{"compound": "barium platinum fluoride Ba₄PtF", "space_group": "#63", "method": "r2SCAN meta-GGA", "bulk modulus [GPa]": 18}
{"compound": "niobium tungsten selenide NbWSe₄", "space_group": "#187", "method": "r2SCAN+rVV10", "bulk modulus [GPa]": 50}
{"compound": "W-Pt-Cu compound WPt₃Cu₂", "space_group": "#123", "method": "r2SCAN meta-GGA", "bulk modulus [GPa]": 236}
{"compound": "MgBe2P2", "space_group": "P-3m1", "method": "DFT (PBEsol)", "bulk modulus [GPa]": 93}
{"compound": "Hf-Cu-Ag compound HfCu₄Ag", "space_group": "#216", "method": "r2SCAN meta-GGA", "bulk modulus [GPa]": 159}
{"compound": "Zr-Cu-Zn compound ZrCuZn₂", "space_group": "#216", "method": "PET-OMAD-S (machine-learned potential)", "bulk modulus [GPa]": 116}
{"compound": "BaRhN", "space_group": "P42/mmc", "method": "r2SCAN meta-GGA", "bulk modulus [GPa]": 99}
{"compound": "Sr₂LaSbO₆", "space_group": "#14", "method": "r2SCAN meta-GGA", "bulk modulus [GPa]": 130}
{"compound": "Ca₃Ga₂Ge₄O₁₄", "space_group": "#5", "method": "r2SCAN meta-GGA", "bulk modulus [GPa]": 117}
{"compound": "Fe-Pt-Ni compound Fe₃PtNi₁₂", "space_group": "#123", "method": "r2SCAN meta-GGA", "bulk modulus [GPa]": 212}
{"compound": "ZrPt6Ga", "space_group": "P4/mmm", "method": "r2SCAN meta-GGA", "bulk modulus [GPa]": 237}
{"compound": "BaSrCuGe₂Si", "space_group": "#69", "method": "r2SCAN meta-GGA", "bulk modulus [GPa]": 58}
{"compound": "C₁₀H₈CdClN₃O₂", "space_group": "#2", "method": "r2SCAN+rVV10", "bulk modulus [GPa]": 12}
{"compound": "Y6RhS5", "space_group": "C2/m", "method": "r2SCAN meta-GGA", "bulk modulus [GPa]": 85}
{"compound": "manganese tin germanide Mn₃Sn₂Ge", "space_group": "#191", "method": "r2SCAN meta-GGA", "bulk modulus [GPa]": 95}
{"compound": "titanium molybdenum magnesium carbide TiMoMgC", "space_group": "#186", "method": "PET-OMat-S (machine-learned potential)", "bulk modulus [GPa]": 106}